Within DFT-HSE06, Rb$_4$Br$_3$Cl (Pm$\bar{3}$m) is found to have a calculated lowest direct bandgap of 5.67 eV, a calculated band-gap energy (incl. SOC) of 5.51 eV and a calculated direct gap E$_g$,dir with spin-orbit coupling included of 5.51 eV.
Within DFT-HSE06, C3H8CaNO7P (P21, no. 4) is found to have a calculated lowest direct bandgap of 6.83 eV and a calculated band-gap energy (incl. SOC) of 6.74 eV.
RbNa3Pa4O12 (Im-3) was studied in DFT-HSE06, where its calculated lowest direct bandgap equals 5.19 eV, its calculated band-gap energy (incl. SOC) equals 4.37 eV and its calculated direct gap E$_g$,dir with spin-orbit coupling included equals 4.50 eV.
Within DFT-HSE06, C$_6$H$_{10}$O$_5$ (C2) is found to have a calculated lowest direct bandgap of 5.99 eV and a calculated band-gap energy (incl. SOC) of 5.99 eV.
Ba4Ti2IrO10 (Cmce) was studied in DFT-r2SCAN, where its calculated lowest direct bandgap equals 0.38 eV.
Within r2SCAN+rVV10, wülfingite (zinc dihydroxide) is found to have a calculated lowest direct bandgap of 3.34 eV.
TlHgIBr$_2$ (P2$_1$/m) was studied in DFT-HSE06, where its calculated lowest direct bandgap equals 3.07 eV, its calculated band-gap energy (incl. SOC) equals 2.79 eV and its calculated direct gap E$_g$,dir with spin-orbit coupling included equals 2.88 eV.
Rb3PaU3Te8 (R-3m) was studied in DFT-HSE06, where its calculated lowest direct bandgap equals 1.07 eV.
Si2OBr6 (Pa-3) was studied in DFT-HSE06, where its calculated lowest direct bandgap equals 5.78 eV, its mass per unit volume equals 2.08 g cm⁻³ and its decomposition energy ΔE$_d$ (compound minus competing phases) equals 19 meV atom⁻¹.
Within DFT-HSE06, Ag$_3$SeF (P2$_1$/c) is found to have a calculated lowest direct bandgap of 0.81 eV, a calculated band-gap energy (incl. SOC) of 0.72 eV and a calculated direct gap E$_g$,dir with spin-orbit coupling included of 0.81 eV.
Within DFT-HSE06, SrReH$_9$ (P6$_3$/mmc) is found to have a calculated lowest direct bandgap of 4.86 eV, a calculated band-gap energy (incl. SOC) of 4.57 eV and a calculated direct gap E$_g$,dir with spin-orbit coupling included of 4.57 eV.
K$_2$ZnNiF$_6$ (Fm$\bar{3}$m) was studied in DFT-HSE06, where its calculated lowest direct bandgap equals 6.21 eV.